1. AuI3Sr3 [P2_1/m]: r2SCAN+rVV10 N(E_F) 0.13 per eV per atom
2. Hf4Ir2In5 [P2/m]: r²SCAN N(E_F) 0.35 per eV per atom
3. MnMoNb2 [Fm-3m]: r²SCAN N(E_F) 0.39 per eV per atom
4. IrNi4Ti [C2/m]: r²SCAN N(E_F) 0.82 per eV per atom